Simulation summary

With DFT (r2SCAN), we obtain for YCoZn (C2/m) a stiffness matrix element C44 of 31.6 GPa, a stiffness matrix element C55 of 32.2 GPa, a stiffness matrix element C66 of 29.9 GPa, a stiffness matrix element C15 of -1.5 GPa, a stiffness matrix element C25 of 17.4 GPa and a stiffness matrix element C35 of -12.7 GPa.

Calculations on VW3Mo4 (Pmmm) with DFT (r2SCAN) yield a stiffness matrix element C44 of 165 GPa, a stiffness matrix element C55 of 114 GPa and a stiffness matrix element C66 of 114 GPa.

With r2SCAN + spin-orbit coupling, we obtain for Cl6 Cs5 Na1 (C2/m) a spin-orbit-induced spin splitting in the valence band of 0.00 meV, a valence-band spin-splitting constant of 0.00 eV Å, a conduction-band spin splitting of 0.00 meV and a spin-splitting coefficient αCB of 0.00 eV Å.

With DFT (r2SCAN), we obtain for Ca1 H1 Mg1 P1 (R-3m) (ε_biax = +1% in the (0001) plane) a mean atomic volume of 18.8 Å³ per atom.

With DFT (r2SCAN), we obtain for Co8 Hf3 Sc1 (R3m) a magnetic moment per atom of 0.67 μB/atom.

Calculations on AgWOF5 (C2/c) with DFT (r2SCAN) yield a ΔEf of -2.39 eV per atom.

With r2SCAN+rVV10, we obtain for Cr1 Pt2 S6 (C2/m) a ΔEf of -0.51 eV per atom.

With DFT (r2SCAN), we obtain for the (10-14) surface of calcite CaCO3 (R-3c) (ending in O over CaCO) an outward shift δz of outer O atoms with respect to mid-slab of -0.08 Å.

With r2SCAN+U, we obtain for Cs4 Li1 Np3 O12 (I4/mmm) a ΔEf of -2.58 eV per atom.

Calculations on Au2 Pd3 Zr1 (Cmmm) (ε_biax = -2% in the (001) plane) with hybrid DFT (HSE06) (remark: without LO-TO splitting) yield a highest optical phonon frequency at Γ of 203 cm⁻¹.

Calculations on In3 Ir1 Sc3 Sn2 (P-62m) with DFT (r2SCAN) yield an ε2^inter(0.5 eV) of 10, an ε2^inter(0.75 eV) of 8.7, an ε2^inter(1 eV) of 15, an ε2^inter(1.25 eV) of 19, an ε2^inter(1.5 eV) of 23 and an ε2^inter(2 eV) of 18.

With r2SCAN+SOC, we obtain for P substituting for Se (3-fold site) in LaRh6Se8 (R-3) (1 in 16) an electronic DOS in a window of about ±0.4 eV centered on the Fermi energy of 0.432 states/eV per atom.